DFT results

Task: estimate the r2SCAN+U result for V5O12 [P21/c].
Answer: shear modulus 34.3 GPa, modulus of elasticity in tension 83.2 GPa, Poisson's ratio 0.21, D_calc 2.97 g/cm³, modulus of hydrostatic compression 44.1 GPa and universal anisotropic index 0.52

Task: estimate the DFT-r2SCAN result for SrCuPuS3 [Cmcm].
Answer: mean Sr Bader volume 19.1 Å^3, mean Cu Bader volume 13.4 Å^3, mean Pu Bader volume 19.8 Å^3 and mean S Bader volume 27.9 Å^3

Task: estimate the DFT-HSE06 result for Ta2MnSr3O9 [P-3m1].
Answer: calculated minimum direct band gap 3.06 eV and calculated E_gap with SO coupling 2.86 eV

Task: estimate the DFT-r2SCAN result for Cu5Ge2Se7 [C2].
Answer: electron occupation of the 3d subshell per copper atom 9.7, DOS-weighted average of E − E_F over occupied Cu 3d states -2.17 eV, electron occupation of the 4s subshell per germanium atom 1.4, DOS-weighted average of E − E_F over occupied Ge 4s states -9.80 eV, electron occupation of the 4p subshell per germanium atom 2.2 and electron occupation of the 4p subshell per selenium atom 4.6